DFT results

| formula | space group | method | result |
|---|---|---|---|
| Ru3HgC | R-3m, no. 166 | DFT-PBEsol | magnetic moment 0.00 μB per formula unit |
| Ti2Pd3 | Cmcm, no. 63 | DFT (r2SCAN) | net magnetic moment 0.00 μB/formula unit |